compound & symmetry & theory & birefringence Δn at 589 nm for a photon energy below the direct gap & refractive index n at 589 nm (below the direct band gap) \\
\hline
LiZnGaSe3 & Cm & r2SCAN+rVV10 with independent particles and HSE06's gap, at 589 nm & 0.008 & 2.54 \\
CaHgC$_2$O$_6$ & R$\bar{3}$, No. 148 & r2SCAN with independent particles and HSE06's gap, at 589 nm & 0.223 & 1.80 \\